DFT-r2SCAN predicts that orthorhombic Y3Ge5 has a one-dimensional rms displacement of Y atoms at 298 K of 0.080 Å and a one-dimensional rms displacement of Ge atoms at 298 K of 0.099 Å.
DFT-r2SCAN gives intermetallic Zr2RuPdBi2 (I-42d, No. 122) a one-dimensional rms displacement of Zr atoms at 298 K of 0.070 Å, a one-dimensional rms displacement of Ru atoms at 298 K of 0.069 Å, a one-dimensional rms displacement of Pd atoms at 298 K of 0.074 Å and a one-dimensional rms displacement of Bi atoms at 298 K of 0.071 Å.
r2SCAN+U gives Cs1 F6 Fe3 O6 Se2 (P-3m1, No. 164) a one-dimensional rms displacement of Cs atoms at 298 K of 0.149 Å, a one-dimensional rms displacement of Fe atoms at 298 K of 0.093 Å, a one-dimensional rms displacement of Se atoms at 298 K of 0.101 Å, a one-dimensional rms displacement of O atoms at 298 K of 0.124 Å and a one-dimensional rms displacement of F atoms at 298 K of 0.146 Å.
r2SCAN+U predicts that silver chromium fluoride (Ag3CrF7) (Cm, No. 8) has a one-dimensional rms displacement of Ag atoms at 298 K of 0.145 Å, a one-dimensional rms displacement of Cr atoms at 298 K of 0.107 Å and a one-dimensional rms displacement of F atoms at 298 K of 0.152 Å.